ordered Zr1.5Ti0.5Ni2InSb [C2, no. 5] was studied in r²SCAN+rVV10 (remark: doubtful: it includes the strain energy of another functional's geometry), where its ΔH_mix relative to Ti2Ni2InSb (I-42d) and Zr2Ni2InSb (I-42d) equals 11.91 meV/atom.